compound	space group	functional	remark	result
MoPt6Ni5	No. 71	r2SCAN meta-GGA	doubtful	unit cell volume 322.2 Å³; number of atoms in the cell 24
AlIn3Sb3N	No. 160	MACE-MPA-0 (machine-learned potential)	-	unit cell volume (hexagonal axes, 24 atoms) 671.9 Å³; volume per atom 28.00 Å³
GaAlBi2	No. 8	MACE-MPA-0 (machine-learned potential)	-	unit cell volume 262.4 Å³; number of atoms in the cell 8; volume per atom 32.80 Å³
AgHgClBr	P3m1	PET-OMat-S (machine-learned potential)	-	unit cell volume (Z = 1) 132.0 Å³; volume per atom 33.00 Å³
Heusler Pd2MnSb	Fm-3m	r2SCAN meta-GGA	-	unit cell volume 267.0 Å³; number of atoms in the cell 16
SiC	No. 187	r2SCAN+rVV10	-	unit cell volume 167.5 Å³; number of atoms in the cell 16
MgZnSSe	R3m	DFT (PBE)	-	unit cell volume (hexagonal axes) 280.6 Å³; number of atoms in the cell 12
Bi2OSe2	No. 12	SevenNet-0+D3(BJ) (machine-learned potential)	-	unit cell volume 469.4 Å³; number of atoms in the cell 20
Cd2SSe	Pmn21	Stillinger-Weber (force field)	-	unit cell volume 209.8 Å³; number of formula units Z 2; volume per atom 26.23 Å³
PtZn3	No. 139	r2SCAN meta-GGA	-	unit cell volume (Z = 2) 111.4 Å³
Zn2FeScO5	Pm	r2SCAN+U	-	unit cell volume (Z = 6) 624.2 Å³; volume per atom 11.56 Å³
L12 Ni3Ge	-	PET-OMat-S (machine-learned potential)	-	unit cell volume (4 atoms) 45.44 Å³
Ba2AgTeO6	No. 87	r2SCAN meta-GGA	-	unit cell volume 295.0 Å³; number of atoms in the cell 20
Al2BiSbO8	No. 71	SOGGA11	-	unit cell volume 262.6 Å³; number of atoms in the cell 24
cassiterite (SnO2)	-	RPBE+D3	-	unit cell volume (Z = 2) 75.50 Å³
CaV2O6	No. 15	DFT (PBEsol)	-	unit cell volume 575.6 Å³; number of atoms in the cell 36; volume per atom 15.99 Å³